First-principles data

Task: estimate the derived from the RPA on the spins' coupling (on r2SCAN+U's orbitals) result for rhombohedral Sr6FeRh3O12 [R32, no. 155] (remark: too small to rank the orders).
Answer: RPA stabilization energy of the lowest antiferro- or ferrimagnetic order over FM -0.1 meV per magnetic atom